Computed values

compound; space group; method; result
HfNb; Imma, no. 74; r²SCAN; "conventional cell volume 160.6 Å³; number of atoms in the cell 8; volume per atom 20.08 Å³"
Pb₃ZnS₄; P4̄3m, no. 215; PBEsol; conventional cell volume (8 atoms) 241.0 Å³
NdSb₃Te₆; P2₁/m, no. 11; r2SCAN+rVV10; "conventional cell volume 681.4 Å³; number of formula units Z 2"
AgVF₇; C2/c, no. 15; r²SCAN; "conventional cell volume 583.9 Å³; number of atoms in the cell 36; volume per atom 16.22 Å³"
wurtzite-kesterite Ag₂ZnSiS₄; -; PBEsol; "conventional cell volume 323.8 Å³; number of formula units Z 2"
BaSrPt; R3m, no. 160; r²SCAN; "conventional cell volume (hexagonal axes) 380.2 Å³; number of formula units Z 3"
CdHgZnTe₃; Imm2, no. 44; PET-OMat-S (machine-learned potential); "conventional cell volume (12 atoms) 409.7 Å³; volume per atom 34.15 Å³"
C₁₀H₈O₄; C2/c, no. 15; r2SCAN+rVV10; "conventional cell volume 747.1 Å³; number of atoms in the cell 88"
InBi; P2/m, no. 10; MACE-MPA-0 (machine-learned potential); "conventional cell volume 60.92 Å³; number of atoms in the cell 2"
ordered InTe₀.₅Se₀.₅; Cm, no. 8; r2SCAN+D3(BJ); conventional cell volume (24 atoms) 791.0 Å³
Cs₂WO₄; C2/m, no. 12; r2SCAN+rVV10; "conventional cell volume 628.3 Å³; number of atoms in the cell 28"
CaSn₂Bi₂; R3̄m, no. 166; HSE06; conventional cell volume (hexagonal axes, 15 atoms) 487.2 Å³
La₂BiSbO₄Te₂; Amm2, no. 38; TM; "conventional cell volume 405.8 Å³; number of atoms in the cell 20"
Li₂Si₃O₇; Pbcm, no. 57; r2SCAN+rVV10; "conventional cell volume 566.4 Å³; number of formula units Z 4"
La2SiTe2; P21/m; r²SCAN; conventional cell volume (10 atoms) 334.7 Å³
AgAuTe₄; P2/c, no. 13; r²SCAN; "conventional cell volume 353.0 Å³; number of formula units Z 2"
MnS2; R-3m; rVV10; conventional cell volume (hexagonal axes, Z = 3) 179.1 Å³
YPd₃Bi₃; Cmc2₁, no. 36; r2SCAN+rVV10; conventional cell volume (84 atoms) 1943 Å³
Ca₂Pt₄CuGa₃; P4̄m2, no. 115; r²SCAN; "conventional cell volume 182.1 Å³; number of atoms in the cell 10"
B₇P₂As₃Sb₂; R3m, no. 160; PBEsol0; conventional cell volume (hexagonal axes, 42 atoms) 586.3 Å³
chalcopyrite ZnSiAs2; I-42d; r²SCAN; "conventional cell volume 343.4 Å³; number of formula units Z 4"
LuMoO₄Cl; P1̄, no. 2; PBEsol; conventional cell volume (Z = 2) 231.9 Å³
Li4H8O4IBr2Cl; Pm; MACE-MPA-0 (machine-learned potential); conventional cell volume (20 atoms) 278.9 Å³
ZrSe₂; I4̄2d, no. 122; PBE; "conventional cell volume (Z = 4) 427.7 Å³; volume per atom 35.64 Å³"